Computed values

## TbMgRh (P-62m)
DFT (r2SCAN) results
unit cell volume (Z = 3): 184.7 Å³

## AmAs (Fm-3m)
DFT (PBEsol) results
unit cell volume: 196.3 Å³
number of atoms in the cell: 8

## MgMo6O12 (R-3)
DFT (r2SCAN) results
conventional cell volume (hexagonal axes, Z = 3): 677.2 Å³
volume per atom: 11.88 Å³

## ordered Sn0.25Si0.75 (P3m1)
DFT (PBEsol) results
unit cell volume: 93.06 Å³
number of atoms in the cell: 4
volume per atom: 23.27 Å³

## Tb2FeGa6 (Fm-3m)
DFT (r2SCAN) results
cell volume V (36 atoms): 649.4 Å³
volume per atom: 18.04 Å³

## Al5Ga7C3 (P1)
SevenNet-l3i5 (machine-learned potential) results
cell volume V (Z = 1): 292.1 Å³
volume per atom: 19.47 Å³

## NaMn3O6H2 (C2/m)
DFT (r2SCAN) results
volume of the conventional unit cell (Z = 2): 230.2 Å³
volume per atom: 9.590 Å³

## Hf2ZrS4Se2 (P3m1)
HSE06+D3(BJ) results
cell volume (Z = 1): 196.8 Å³
volume per atom: 21.86 Å³

## Zn16GaZr18N36 (P3m1)
DFT (r2SCAN) results
volume of the unit cell (Z = 1): 883.2 Å³

## In2GaSb3 (P3m1)
PET-OMAD-S (machine-learned potential) results
unit cell volume: 195.4 Å³
number of formula units Z: 1

## MgZnGe2P4 (I-4)
r2SCAN+rVV10 results
conventional cell volume (16 atoms): 333.0 Å³

## rhombohedral LiNiO2
DFT (r2SCAN) results
unit-cell volume (hexagonal axes, Z = 3): 99.39 Å³

## LuMnO3 (P6_3cm)
MS2 results
conventional cell volume (Z = 6): 354.6 Å³

## anatase (TiO2)
PET-OMAD-S (machine-learned potential) results
unit cell volume: 135.5 Å³
number of formula units Z: 4
volume per atom: 11.29 Å³

## Ge2ZrSiO6 (Pmm2)
DFT (PBEsol) results
unit-cell volume: 121.4 Å³
number of formula units Z: 1

## V2Cr4C3N3 (P3m1)
DFT (r2SCAN) results
volume of the conventional unit cell: 99.47 Å³
number of atoms in the cell: 12

## K4HgCS (R3m)
DFT (PBE) results
volume of the unit cell (hexagonal axes, 21 atoms): 640.6 Å³
volume per atom: 30.50 Å³

## PbCaZr2O6 (Cmmm)
DFT (PBE) results
volume of the conventional unit cell (20 atoms): 279.7 Å³

## Rb2CuAs (Cmcm)
HSEsol results
unit cell volume (16 atoms): 484.5 Å³
volume per atom: 30.28 Å³

## LiAg2Al3Te6 (P31m)
DFT (PBEsol) results
unit cell volume: 313.9 Å³
number of formula units Z: 1

## Kr (Fm-3m)
r2SCAN+D3(BJ) results
volume of the unit cell: 185.2 Å³
number of atoms in the cell: 4

## MgTiRhAl (F-43m)
DFT (r2SCAN) results
volume of the conventional unit cell (Z = 4): 241.4 Å³

## Au6AlSe2 (P21/m)
DFT (r2SCAN) results
unit-cell volume (Z = 2): 376.2 Å³

## YInTeSe (R3m)
MACE-MPA-0 (machine-learned potential) results
unit cell volume (hexagonal axes, Z = 3): 382.9 Å³